Computed values

Formula, Space group, Functional, Heat capacity at constant pressure at 300 K by r2SCAN [J/(mol K)], measured
Y3ReO7, "C2221, orthorhombic", "r2SCAN, quasi-harmonic to first order, at constant pressure, with the electrons' part, if any", 217, -
Zr2Mo2C3, C2/m, "r2SCAN, quasi-harmonic to first order, at constant pressure, with the electrons' part, if any", 135.8, -
cubic tin monotelluride (SnTe), -, "r2SCAN+rVV10, quasi-harmonic to first order, at constant pressure, with the electrons' part, if any", 52.2, "heat capacity 12 cal/(mol K) (NaCl type, 300 K)"
Ni2TeS3, P21, "r2SCAN+rVV10, quasi-harmonic to first order, at constant pressure, with the electrons' part, if any", 139.2, -
CaAs2O6, "P-31m, trigonal", "r2SCAN, quasi-harmonic to first order, at constant pressure, with the electrons' part, if any", 156.6, -
BaMgSi, "P4/nmm, tetragonal", "r2SCAN, quasi-harmonic to first order, at constant pressure, with the electrons' part, if any", 71.7, -
LaFe2P2, "I4/mmm, tetragonal", "r2SCAN, quasi-harmonic to first order, at constant pressure, with the electrons' part, if any", 115.5, -
Hf8Ti3Ta5Al12, "P6mm, hexagonal", "r2SCAN, quasi-harmonic to first order, at constant pressure, with the electrons' part, if any", 650, -
La6IrO12, "R-3, rhombohedral", "r2SCAN, quasi-harmonic to first order, at constant pressure, with the electrons' part, if any", 403, -
ScAl2Ge, I4/mmm, "r2SCAN, quasi-harmonic to first order, at constant pressure, with the electrons' part, if any", 94.0, -
TiNb2C3, "C2/m, monoclinic", "r2SCAN, quasi-harmonic to first order, at constant pressure, with the electrons' part, if any", 111.6, -
ScAlO3, Pbcn, "r2SCAN, quasi-harmonic to first order, at constant pressure, with the electrons' part, if any", 87.5, -